## La₃B₂N₄ (Immm), neutral B-site vacancy (V_B), B-rich
r2SCAN results
defect formation energy (no ionic relaxation): 5.40 eV

## A15 Nb3Al (Pm-3n), neutral Al vacancy, Al-rich
r2SCAN results
defect formation energy (no ionic relaxation): 4.05 eV
change in total magnetization: 0.0 μ_B

## SmCo₄B₄ (P4₂/n), neutral Sm-site vacancy (V_Sm), Sm-rich
r2SCAN results
defect formation energy (no ionic relaxation): 4.40 eV
change in total magnetic moment excluding 4f moments: 0.0 μ_B

## W₃O₈ (Pbam), neutral W-site vacancy (V_W), site 4g at 0.21 0.41 0, W-rich
r2SCAN+U results
defect formation energy (no ionic relaxation): 11.49 eV
change in total magnetization: 0.6 μ_B

## CdZn3Se4 (P-4m2), neutral Se vacancy, site 2g at 0 0.5 0.14, Se-rich
r2SCAN+rVV10 results
defect formation energy (no ionic relaxation): 4.19 eV
change in total magnetization: 0.0 μ_B

## 1T-TiSe₂, neutral Se-site vacancy (V_Se), Se-rich
r2SCAN+rVV10 results
defect formation energy (no ionic relaxation): 3.07 eV

## BaLa2MnS5 (I4/mcm), neutral Mn vacancy, Mn-rich
r2SCAN results
defect formation energy (no ionic relaxation): 4.27 eV
change in total magnetization: 5 μ_B

## antiperovskite Ba₃SnO, neutral Ba-site vacancy (V_Ba), Ba-rich
r2SCAN+rVV10 results
defect formation energy (no ionic relaxation): 3.21 eV